Simulation summary

Q: What does Boltzmann equation in the hybrid HSE06 give for GaZnCuSe3 [Cm]?
A: The coherence (tunnelling) conductivity normalised to total κL at 300 K (HSE06 + BTE) is 1.49 %, the max/min LTC anisotropy at 300 K (DFT-HSE06 + BTE) is 1.21, the min. principal κL (300 K, BTE, HSE06) is 6.29 W/mK, the mode-averaged relative phonon linewidth ⟨Γ/ω⟩ (HSE06 + BTE, 300 K) is 1.95 % and the HSE06 lattice thermal conductivity κ_lat at 300 K, averaged over x, y and z is 6.95 W/mK.

Q: What does Boltzmann equation in the hybrid HSE06 give for MnIrO4 [I41md]?
A: The coherence (tunnelling) conductivity normalised to total κL at 300 K (HSE06 + BTE) is 0.00 % and the mode-averaged relative phonon linewidth ⟨Γ/ω⟩ (HSE06 + BTE, 300 K) is 0.50 %.

Task: estimate the Boltzmann equation in the hybrid HSE06 result for V4MgCu3O14 [P1].
Answer: coherence (tunnelling) conductivity normalised to total κL at 300 K (HSE06 + BTE) 30.49 % and mode-averaged relative phonon linewidth ⟨Γ/ω⟩ (HSE06 + BTE, 300 K) 3.67 %

Q: What does Boltzmann equation in the hybrid HSE06 give for Rb3Ca2VMo2O12 [Cc]?
A: The coherence (tunnelling) conductivity normalised to total κL at 300 K (HSE06 + BTE) is 51.11 %, the max/min LTC anisotropy at 300 K (DFT-HSE06 + BTE) is 1.31, the min. principal κL (300 K, BTE, HSE06) is 0.67 W/mK, the mode-averaged relative phonon linewidth ⟨Γ/ω⟩ (HSE06 + BTE, 300 K) is 4.70 % and the HSE06 lattice thermal conductivity κ_lat at 300 K, averaged over x, y and z is 0.75 W/mK.

Q: What does Boltzmann equation in the hybrid HSE06 give for InZnAgTe3 [Cm]?
A: The coherence (tunnelling) conductivity normalised to total κL at 300 K (HSE06 + BTE) is 2.07 %, the max/min LTC anisotropy at 300 K (DFT-HSE06 + BTE) is 1.25, the min. principal κL (300 K, BTE, HSE06) is 2.63 W/mK, the mode-averaged relative phonon linewidth ⟨Γ/ω⟩ (HSE06 + BTE, 300 K) is 2.31 %, the HSE06-BTE ⟨κl⟩ at 300 K is 2.94 W/mK and the κl,avg (HSE06, T = 300 K, grain size 20 nm) is 0.878 W/mK.

Q: What does Boltzmann equation in the hybrid HSE06 give for Ga4GeO7 [Pmn2_1]?
A: The coherence (tunnelling) conductivity normalised to total κL at 300 K (HSE06 + BTE) is 9.71 %, the max/min LTC anisotropy at 300 K (DFT-HSE06 + BTE) is 1.33, the HSE06 lattice thermal conductivity along the least conductive direction at 300 K is 2.97 W/mK, the mode-averaged relative phonon linewidth ⟨Γ/ω⟩ (HSE06 + BTE, 300 K) is 1.91 % and the HSE06-BTE ⟨κl⟩ at 300 K is 3.62 W/mK.

Q: What does Boltzmann equation in the hybrid HSE06 give for Ti2ZnMgO6 [R3]?
A: The coherence (tunnelling) conductivity normalised to total κL at 300 K (HSE06 + BTE) is 9.93 %, the ratio of the largest to the smallest principal lattice thermal conductivity at 300 K calculated with the HSE06 hybrid functional is 1.17, the HSE06 lattice thermal conductivity along the least conductive direction at 300 K is 5.29 W/mK, the HSE06 average phonon linewidth-to-frequency ratio at 300 K is 2.8 % and the HSE06-BTE ⟨κl⟩ at 300 K is 5.87 W/mK.

Q: What does Boltzmann equation in the hybrid HSE06 give for ZrRhSb [F-43m]?
A: The coherence (tunnelling) conductivity normalised to total κL at 300 K (HSE06 + BTE) is 0.26 %, the max/min LTC anisotropy at 300 K (DFT-HSE06 + BTE) is 1.00, the min. principal κL (300 K, BTE, HSE06) is 22.26 W/mK, the mode-averaged relative phonon linewidth ⟨Γ/ω⟩ (HSE06 + BTE, 300 K) is 0.29 % and the HSE06 lattice thermal conductivity κ_lat at 300 K, averaged over x, y and z is 22.26 W/mK.

Q: What does Boltzmann equation in the hybrid HSE06 give for Pb5Ti5O14 [P1]?
A: The coherence (tunnelling) conductivity normalised to total κL at 300 K (HSE06 + BTE) is 44.10 %, the max/min LTC anisotropy at 300 K (DFT-HSE06 + BTE) is 2.27, the min. principal κL (300 K, BTE, HSE06) is 0.97 W/mK, the mode-averaged relative phonon linewidth ⟨Γ/ω⟩ (HSE06 + BTE, 300 K) is 6.18 % and the HSE06 lattice thermal conductivity κ_lat at 300 K, averaged over x, y and z is 1.7 W/mK.

Q: What does Boltzmann equation in the hybrid HSE06 give for GaBeCuSe3 [Cm]?
A: The coherence (tunnelling) conductivity normalised to total κL at 300 K (HSE06 + BTE) is 0.73 %, the max/min LTC anisotropy at 300 K (DFT-HSE06 + BTE) is 1.28, the min. principal κL (300 K, BTE, HSE06) is 8.58 W/mK, the mode-averaged relative phonon linewidth ⟨Γ/ω⟩ (HSE06 + BTE, 300 K) is 1.38 % and the HSE06 lattice thermal conductivity κ_lat at 300 K, averaged over x, y and z is 9.66 W/mK.

Task: estimate the Boltzmann equation in the hybrid HSE06 result for AlMg2SbN4 [Pmn2_1].
Answer: coherence (tunnelling) conductivity normalised to total κL at 300 K (HSE06 + BTE) 0.32 %, max/min LTC anisotropy at 300 K (DFT-HSE06 + BTE) 1.37, min. principal κL (300 K, BTE, HSE06) 46.20 W/mK, HSE06 average phonon linewidth-to-frequency ratio at 300 K 0.4 % and HSE06 lattice thermal conductivity κ_lat at 300 K, averaged over x, y and z 56.52 W/mK

Q: What does Boltzmann equation in the hybrid HSE06 give for orthorhombic Mo5TeO16?
A: The coherence (tunnelling) conductivity normalised to total κL at 300 K (HSE06 + BTE) is 29.72 %, the max/min LTC anisotropy at 300 K (DFT-HSE06 + BTE) is 1.12, the HSE06 lattice thermal conductivity along the least conductive direction at 300 K is 1.89 W/mK, the mode-averaged relative phonon linewidth ⟨Γ/ω⟩ (HSE06 + BTE, 300 K) is 2.97 % and the HSE06-BTE ⟨κl⟩ at 300 K is 2.01 W/mK.